At the DFT-r2SCAN level, ScHO [F-43m] shows a volume of 9.8 Å³ per atom.
At the DFT-r2SCAN level, AlTi4S8 [R-3m] shows a volume of 18.4 Å³ per atom.
According to DFT-PBEsol, PuOs2Ge2 [I4/mmm, tetragonal] has a volume of 17.4 Å³ per atom.
According to DFT-r2SCAN, Nd12ScMg45 [R3m, rhombohedral] has a volume of 25.9 Å³ per atom.